At the r²SCAN+rVV10 level, C$_{16}$H$_{24}$CoN$_6$O$_{12}$ [P-1] shows an average spin moment per Co atom including induced moments of 3 Bohr magnetons. According to r²SCAN, Cr(SO$_4$)$_2$ [C2/m] has an average spin moment per Cr atom including induced moments of 2 Bohr magnetons. According to r²SCAN, VCrP2 [P-3m1] has an average spin moment per V atom including induced moments of 1.16 Bohr magnetons and an average spin moment per Cr atom including induced moments of 2.46 Bohr magnetons. According to r²SCAN, TmRuF$_7$ [P2$_1$/m] has an average spin moment per Ru atom including induced moments of 2 Bohr magnetons. According to r²SCAN+U, Eu$_2$BN$_2$Br [R-3m] has an average spin moment per Eu atom including induced moments of 6.99 Bohr magnetons. According to r²SCAN+U+rVV10, K2Cu2MnCl6 [C2/m] has an average spin moment per Mn atom including induced moments of 5 Bohr magnetons. According to r²SCAN, anti-ThCr2Si2-type Gd$_2$BiO$_2$ has an average spin moment per Gd atom including induced moments of 6.98 Bohr magnetons. At the r²SCAN level, Sr$_2$FeReO$_6$ [C2/m] shows an average spin moment per Fe atom including induced moments of 3 Bohr magnetons. According to r²SCAN, Ra$_2$LuIrO$_6$ [Fm-3m] has an average spin moment per Ir atom including induced moments of 1.98 Bohr magnetons. According to r²SCAN, GdYZn$_2$As$_2$O$_2$ [P4mm] has an average spin moment per Gd atom including induced moments of 7 Bohr magnetons. At the r²SCAN level, Sr2CuFeO3S [P4/nmm] shows an average spin moment per Fe atom including induced moments of 4.8 Bohr magnetons. According to r²SCAN, Sr3Cu2RhO9 [P-3m1] (remark: With all its spins parallel, the crystal lies 35 meV per spin above this order in r2SCAN, which is far less than in the model. So its spins don't follow the model, and none of these values can be relied on) has an average spin moment per Cu atom including induced moments of 0.77 Bohr magnetons and an average spin moment per Rh atom including induced moments of 3 Bohr magnetons. At the r²SCAN level, Ag2MnSnS4 [I-42m] shows an average spin moment per Mn atom including induced moments of 5 Bohr magnetons. At the r²SCAN level, Pd$_4$Pt [I4/m] shows an average spin moment per Pd atom including induced moments of 0.40 Bohr magnetons and an average spin moment per Pt atom including induced moments of 0.56 Bohr magnetons.